Simulation summary

Sn2PoSe6 (C2/m, No. 12) by r2SCAN+rVV10 → monolayer ionization potential 6.20 eV, electron affinity of the monolayer 5.06 eV, layer thickness between outermost atomic planes 3.33 Å, interlayer spacing in the crystal 6.29 Å, shortest interlayer contact distance d_min 3.61 Å